{"compound": "hexagonal CsMgCl3", "space_group": "P63/mmc, #194", "system": "barium-for-cesium substitution (Ba_Cs), sublattice concentration 1/6", "method": "MACE-MPA-0 (machine-learned potential)", "substitutional energy [eV]": -0.02}